Calculated properties

MnAlSi (space group I4mm, No. 107) by r²SCAN+rVV10 → total spin moment 0.00 μB per formula unit
GaZr<sub>2</sub>AsS<sub>2</sub> (space group P-4m2, No. 115) by GGA-PBE → magnetic moment 0.00 μB per formula unit
Ho2GaSi (space group P21/m) by r²SCAN (remark: 4f moments left out; the magnetic order is undecided) → total spin moment 0.37 μB per formula unit
Ca<sub>15</sub>Ti<sub>15</sub>Tc<sub>2</sub>O<sub>48</sub> (space group P1, No. 1) by r²SCAN → magnetic moment 6.00 μB/formula unit
FeNi5 (space group P4/mmm) by GGA-PBEsol (remark: another spin order may be lower) → magnetic moment 5.55 μB per formula unit
CrPt<sub>6</sub>Cu (space group P4/mmm, No. 123) by r²SCAN → total magnetic moment 0.00 μB per formula unit
Ca2SnN2 (space group Cmce) by r²SCAN → magnetic moment 0.00 μB/formula unit
Ti<sub>5</sub>O (space group Immm, No. 71) by r²SCAN → magnetic moment per formula unit 0.00 μB